First-principles data

With AMSET without the carriers' screening of phonons (r2SCAN's bands fitted to HSE06's, with spin-orbit coupling), we obtain for Ba3In2O6 in I4/mmm a share of polar phonons in the pure crystal's scattering of holes at 600 K of 96 %, a ratio of the best axis's peak power factor with holes at 600 K by AMSET to the worst axis's at that doping of 596.7, a peak power factor with holes at 600 K by AMSET along the best axis of 5.7 μW/(cm K²), a conductivity with 10¹⁹ holes per cm³ at 600 K by AMSET of 5 S/cm and a mobility with 10¹⁹ holes per cm³ at 600 K by AMSET of 3 cm²/(V s).